Formula & Symmetry & Theory & Unit cell volume [Å³] & Number of atoms in the cell & Volume per atom [Å³] \\
\hline
CNb$_{2}$Zn & P6$_{3}$/mmc & DFT (r2SCAN) & 116.2 & 8 & 14.52 \\